When Nb4Mn8AlSn3 (space group Pm-3m) (double counting: fixed, bands: r2scan, kelvin: 600) is calculated with r2SCAN+DMFT at 600 K with a fixed double counting, the magnetic-ion share of the DMFT DOS at the gap edge where that share is smaller (0 if gapless or if a wide band sets the gap) is 0.00 %.
When a lanthanum atom occupying a barium lattice site (LaBa) in Ba2CaF6 (space group Immm) is calculated with r2SCAN with HSE06 band edges (remark: further charges may be stable), the unpaired electron count at charge +1 is 0.00 and the unpaired electron count at charge 0 is 1.
When Ba2Ni2SnSbGe4 (space group Amm2) is calculated with PET-OMat-S (machine-learned potential), the average volume per atom is 23 Å³ per atom.
When ordered Sc0.8Ga0.2N (space group Immm) is calculated with DFT-PBEsol (remark: doubtful), the ⟨ε∞⟩ is 10.80, the directionally averaged lattice thermal conductivity κL at 300 K is 7.183 W m-1 K-1, the orientation-averaged phonon thermal conductivity at 300 K for isotopically pure material is 7.199 W m-1 K-1 and the polarization-averaged long-wavelength refractive index is 3.286.
We ran r2SCAN+rVV10 and r2SCAN on SrCa2Bi2 (space group P-3m1) and found that its Fröhlich α (electrons) is 1.08, its electron polaron binding energy Ep is 20 meV, its e⁻ polaron eff. mass is 0.72 m_0, its αh is 1.05, its hole polaron binding energy is 19 meV and its polaron effective mass mp* (holes) is 0.51 m_0.
We ran DFT-r2SCAN on Ca3Ru2Ge4 (space group C2/m) and found that its ε2^inter(3 eV) is 10 and its ε2^inter(5 eV) is 6.9.
We ran MACE-MPA-0 (machine-learned potential) on Li5AgCu4 (space group Cmmm) (-1.5% uniaxial strain along [100]) (remark: without LO-TO splitting) and found that its highest-frequency Γ mode without LO–TO splitting is 410 cm⁻¹.
When ScGeTe3 (space group P21/m) is calculated with r2SCAN+rVV10, the energy cost of exfoliation per unit area (ΔE_exf) is 21.0 meV/Å^2 and the E_exf (no vdW term) is 4.8 meV/Å^2.
When Yb (space group Fm-3m) is calculated with DFT-r2SCAN (remark: metallic, and in good metals electrons carry most of the heat), the bulk modulus divided by modulus of rigidity is 1.84, the longitudinal sound velocity vL is 2.10 km s⁻¹, the transverse sound velocity is 1.18 km s⁻¹, the average acoustic velocity is 1.31 km s⁻¹, the Debye characteristic temperature is 119 K and the minimum lattice thermal conductivity κ_min is 0.23 W m-1 K-1. Measurements on it find a longitudinal speed of sound of 1820 m/s (293 K), a transverse speed of sound of 1.193 km/s (293 K) and a Debye temperature of 118 K (0 K, calorimetric).
We ran DFT-r2SCAN on the (110) surface of PbZrO4 (space group P2/c) and found that its γ_surf is 1.2 J/m2.
We ran r2SCAN+U on the Sr2MnO4(100) surface (space group I4/mmm) (Sr2MnO4-terminated, with Sr2MnO4 beneath) and found that its theoretical surface electronic gap is 0.35 eV.
We ran r2SCAN+U on MgMnGe2O6 (space group C2/c) (at 300 K) and found that its ω at 50% κph accumulation (100 nm grains) is 87 cm⁻¹ and its ω at 90% κph accumulation (100 nm grains) is 246 cm⁻¹.
When Gd2W4O15 (space group P21/c) (at 300 K) is calculated with DFT-r2SCAN, the 50% thermal conductivity accumulation frequency is 28 cm⁻¹.
When vacancy-ordered double perovskite Cs2TcCl6 (space group Fm-3m) is calculated with r2SCAN+rVV10 shifted to the HSE06 gap, the n(0) is 1.87, the high-frequency dielectric constant is 3.48, the real part of the complex refractive index at 589 nm is 1.92, the νd is 19, the lowest photon energy with direct absorption coefficient α_dir ≥ 1 μm⁻¹ is 3.50 eV and the theoretical excess of the optical onset over the energy gap is 0.24 eV.
We ran rSCAN on FrBe2BO3F2 (space group R32) (-2% (0001) biaxial strain) and found that its theoretical min. direct gap is 6.001 eV.
We ran r2SCAN+U on AgCuVO4 (space group Pnma) and found that its closest V–O contact distance is 1.68 Å, its closest Cu–O contact distance is 1.93 Å and its closest Ag–O contact distance is 2.29 Å.